First-principles data

formula  space group  system  experiment  functional  remark  result
Ag4Sn  I4/m  -  Ag4Sn (Mg type (hP2), P63/mmc): density = 10 g/cm³  DFT (r2SCAN)  -  shear modulus G 22.8 GPa; tensile modulus 63.2 GPa; negative ratio of transverse to axial strain 0.39; volumetric mass density 9.89 g/cm3; K 92.3 GPa; A^U 2.1
Ba₂MgSbAs  Cmc2₁, No. 36  -  -  r2SCAN+rVV10  -  average volume of barium atoms by Bader partitioning 30.0 Å^3; average volume of magnesium atoms by Bader partitioning 8.3 Å^3; average volume of antimony atoms by Bader partitioning 60.6 Å^3; average volume of arsenic atoms by Bader partitioning 45.1 Å^3
intermetallic SrCu₂Ga  R3̄m, No. 166  -  -  DFT (r2SCAN)  -  rms Fermi velocity 0.75 ×10⁶ m/s; Allen–Dynes logarithmically averaged phonon energy 10 meV; λ-weighted rms phonon frequency √⟨ω²⟩ 13 meV; λ⟨ω²⟩ 71 meV²; median phonon energy weighted by α²F(ω)/ω 8.9 meV; energy of the highest-frequency phonon mode 31 meV
Fm3̄m KCl(110)/C222₁ Y₃TaO₇(100)  -  -  -  r2SCAN+rVV10  -  work of interfacial separation 0.827 J m⁻²; shortest interfacial contact distance 2.56 angstrom; interfacial dipole 0.926 eV
Ag3(SeO4)F  P-43m  -  -  DFT (r2SCAN)  -  ΔHf -0.66 eV/atom
Ca2CuBe2P3  P63/mmc  -  -  DFT (r2SCAN)  -  imaginary dielectric function ε2 (interband only) at 0.5 eV 0.01; imaginary dielectric function ε2 (interband only) at 0.75 eV 0.00; imaginary dielectric function ε2 (interband only) at 1 eV 0.00; imaginary dielectric function ε2 (interband only) at 1.25 eV 0.12; imaginary dielectric function ε2 (interband only) at 1.5 eV 0.34; imaginary dielectric function ε2 (interband only) at 2 eV 1.6
Fe4(PO4)3  Cc  -  -  r2SCAN+U  -  calculated smallest valence-to-conduction band separation at the same k-point 0.79 eV
potassium lead rhodium chloride (KPbRhCl₆)  P3̄1c, No. 163  -  -  r2SCAN+rVV10  -  shortest Rh–Cl distance 2.35 angstrom; shortest Pb–Cl distance 2.90 angstrom; shortest K–Cl distance 3.06 angstrom
CaP2O6  Cc  O vacancy, site 4a at 0.16 0.22 0.65  -  r2SCAN with HSE06 band edges  further charges may be stable  (2+/0) defect level above the top of the valence band 2.88 eV; (2+/0) defect level below the bottom of the conduction band 4.81 eV
interface of KTaO₃ with SrHfO₃, coherently strained to (001)-oriented SrHfO₃  -  -  -  a dielectric-dependent hybrid+SOC  -  valence-band offset (first layer minus the second layer) 0.513 eV; calculated Eg(first layer) 3.568 eV; calculated Eg(second layer) 6.437 eV
Li2Zn(CO3)2  R-3  -  -  DFT (r2SCAN)  -  number of 3d electrons per zinc atom in filled states 10; mean energy of the filled zinc 3d states measured from the valence band edge -4.07 eV; number of 2p electrons per carbon atom in filled states 1.4; mean energy of the filled carbon 2p states measured from the valence band edge -6.33 eV; number of 2p electrons per oxygen atom in filled states 4.9; mean energy of the filled oxygen 2p states measured from the valence band edge -3.44 eV
lead magnesium sulfide (PbMgS₂)  P3m1, No. 156  at 2 GPa  -  GLLB-SC  -  hole effective mass (harmonic mean over directions) 0.676 m₀
palladium gallium arsenide (Pd₆Ga₂As)  P6̄2m, No. 189  -  -  DFT (r2SCAN)  metallic, and in good metals electrons carry most of the heat  bulk modulus divided by modulus of rigidity 4.23; longitudinal speed of sound 4.52 km/s; transverse sound velocity 1.92 km/s; mean acoustic wave velocity 2.17 km/s; TD 261 K; minimum phonon thermal conductivity 0.76 W m-1 K-1
Sr-terminated orthorhombic perovskite-type SrHfO₃(010) covered by Tl(0001)  -  -  -  r2SCAN+rVV10  this method failed a lab check: a work of adhesion's change between two substrates  work of separation (WoS) 0.58 J m⁻²; work of adhesion (capped at twice the metal surface energy) 0.58 J m⁻²; Young's contact angle 76 deg
rubidium tin oxide (Rb₈SnO₆)  P6₃cm, No. 185  -  -  r2SCAN+rVV10  -  calculated band gap 1.62 eV
amorphous C₀.₄₁Si₀.₃H₀.₂N₀.₀₉ (2.098 g/cc)  -  -  -  r2SCAN+rVV10  a learned potential made the glass  tensile modulus 129.147 GPa; average distance between bonded atoms 1.816 angstrom; E_form 0.085 eV/atom; pressure P -2.619 GPa